compound	space group	theory	result
GdPt	Pnma, No. 62	r2SCAN	volume of the conventional unit cell 180.9 Å³; number of atoms in the cell 8
Mn2FeCo	I-4m2, No. 119	SevenNet-0 (machine-learned potential)	volume of the conventional unit cell (Z = 2) 85.32 Å³
Lu3BiO4Br4	I4mm, No. 107	HSE06+D3(BJ)	volume of the conventional unit cell 457.7 Å³; number of formula units Z 2; volume per atom 19.07 Å³
CaY2AlO	P4/mmm, No. 123	AM05	volume of the conventional unit cell (Z = 1) 104.4 Å³